Calculated properties

With r²SCAN, we obtain for Na₂Cu₂ZrO₄ [C2/m, No. 12] a mean distance from the O site to its first shell of neighbours of 2.376 Å.